First-principles data

At the DFT (PBEsol) level, the V-Fe-Pt compound V2FePt5 (space group Cmmm) (remark: doubtful; another spin order may be lower) shows a net moment per formula unit of 1.59 μB.
According to r2SCAN meta-GGA, sodium magnesium fluoride (space group P2_13) has a net moment per formula unit of 0.00 μB.